monoclinic B3Ca5FO9 (Cm) ([100], [010] shear strain component = +2.25%) was studied in PET-OMat-S (machine-learned potential), where its E_strained − E_unstrained equals 0.992 meV/atom and its τ equals 1.093 GPa. La4BiAs2Te (P2/m) was studied in r2SCAN, where its E_f equals -1.75 eV atom⁻¹. Within PBEsol on HSE06 bands, electrons in HfZrO4 (P-1) is found to have a drift mobility at 300 K of 19 cm²/Vs, a 300 K thermoelectric weighted mobility (μW) of 55 cm²/Vs, a diffusion coefficient D at 300 K of 0.49 cm²/s, a transport lifetime τtr at 300 K of 18 fs, a percentage of resistivity due to acoustic-phonon scattering, rounded to the nearest 5 percent of 10 and a conductivity effective mass at 300 K of 1.6 m₀. orthorhombic AlGa2NiPt2Ti3 (Amm2) was studied in r2SCAN, where its N(EF) with SOC equals 0.24 per eV per atom. Within r2SCAN, Li3Mg2NbO6 (Fddd) is found to have a splitting of the top two valence bands of 0.00 eV. Sc6Co2In (Immm) was studied in r2SCAN, where its G-modulus equals 39.8 GPa, its elastic modulus equals 101 GPa, its Poisson's ratio ν equals 0.27, its mass density equals 4.56 g/cm3, its bulk modulus −V(∂P/∂V) equals 73.6 GPa and its universal elastic anisotropy index equals 0.09. Within r²SCAN+rVV10 with HSE06 band edges, a S-on-Te antisite defect (S_Te) in tetragonal Cd3Mg2S4Te (I-4m2) (Δμ at the growth limit of lowest defect ΔHf) (remark: Its formation energy is below zero at every Fermi level, so either the crystal takes up this defect in bulk, or a competing phase that would limit it isn't listed) is found to have a formation energy in the 0 charge state with the Fermi level at the valence band maximum of -0.20 eV. orthorhombic CuKPaSe3 (Cmcm) was studied in r²SCAN+rVV10 shifted to the HSE06 gap, where its theoretical energy difference ΔE (absorption onset minus band gap) equals 0.09 eV, its direct optical absorption onset E_onset at 10 μm⁻¹ equals 3.72 eV, its direct absorption coefficient at 589 nm equals 0.00 per μm and its ideal solar cell efficiency for a 0.5 μm thick absorber with direct absorption only equals 16.0 %. Within r2SCAN, Ge on Si's site next to In on Si's site in diamond cubic Si (Fd-3m) is found to have a binding energy Eb (energy released on pairing) for Ge_Si^{0} + In_Si^{-1} -> (Ge_Si-In_Si)^{-1} of 0.03 eV. Within PET-MAD-S 1.6+D3(BJ) (machine-learned potential), trigonal Cd2HgTe4Zn (P3m1) is found to have a GH of 14.25 GPa, an aggregate Young's modulus Y (VRH) of 38.44 GPa, a C11 of 60.72 GPa, a C12 of 34.29 GPa, a C13 of 28.76 GPa and a C33 of 76.82 GPa. Within r2SCAN, tetragonal FeGa2Se4 (P-42m) (T = 600 K) is found to have a median phonon MFP for thermal transport of 47 nm, a median speed of heat-carrying phonons of 2.1 km s⁻¹ and a κ-weighted median phonon relaxation time of 22 ps. trigonal barium magnesium niobium oxide (P-3m1) was studied in r2SCAN, where its dE_g/dT at 300 K equals -0.47 meV/K, its energy gap shift due to zero-point motion equals -469 meV, its band gap renormalization at 300 K equals -532 meV, its Eg(300 K) − Eg(0 K) equals -63 meV and its directionally averaged high-frequency permittivity equals 4.50. Within r²SCAN+rVV10, monoclinic GeLa4Sb2Te (P2/m) is found to have a mean La Bader volume of 24.5 Å^3, a mean Ge Bader volume of 39.5 Å^3, a mean Sb Bader volume of 44.2 Å^3 and a mean Te Bader volume of 42.5 Å^3. Within r²SCAN + SOC, electrons in SrSnTa2O7 (I-4m2) (remark: The undoped crystal's own electrons and holes change the coefficient by 10 μV/K or more up to 10¹⁹ per cm³ at 900 K, and the second set's often at heavier doping and lower temperature too. Those values hang on the gap, and on giving electrons and holes the same relaxation time. r2SCAN usually makes a gap too narrow. HSE06 gives these bands a gap of 1.33 eV) is found to have a Seebeck coefficient at 600 K and a carrier concentration of 1e+18 cm⁻³ of -549 μV K⁻¹, a Seebeck coefficient at 600 K and a carrier concentration of 1e+19 cm⁻³ of -357 μV K⁻¹, a Seebeck coefficient at 600 K and a carrier concentration of 1e+20 cm⁻³ of -171 μV K⁻¹ and a Seebeck coefficient at 600 K and a carrier concentration of 1e+21 cm⁻³ of -37 μV K⁻¹. Within r2SCAN, tetragonal CaLaNO (P4/mmm) is found to have a magnitude of CQ(La) of 48.3 MHz, a highest NQR transition frequency for La of 10.4 MHz, a Vzz at the O nucleus of -3.25 ×10²¹ V/m², an EFG asymmetry parameter η at the O site of 0.00, a magnitude of CQ(O) of 2.01 MHz and a highest NQR transition frequency for O of 0.604 MHz. Within r²SCAN+SOC, Sr on the Ca site (Sr_Ca) in cubic AgCaZn4 (F-43m) (1 in every 4 substituted) is found to have a DOS near EF (about ±0.4 eV) of 0.373 states/eV per atom.